r2SCAN predicts that CuZn$_2$AlTe$_4$ [I$\bar{4}$, no. 82] has a total magnetic moment of 0.00 μB/formula unit.
r2SCAN gives NbCo$_2$ [P6$_3$/mmc, no. 194] a total magnetic moment of 2.77 μB/formula unit.